Simulation summary

formula; symmetry; system; theory; pair binding energy (Fermi level at the valence band maximum, positive if bound) [eV]; pair binding energy (Fermi level in the middle of the gap, positive if bound) [eV]; pair binding energy (Fermi level at the conduction band minimum, positive if bound) [eV]; pair binding energy (neutral pair from neutral constituents, positive if bound) [eV]
theta-Al2O3; C2/m; F–Mg complex (F(O)–Mg(Al)); hybrid DFT (HSE06); 0.37; 0.97; 0.28; 6.73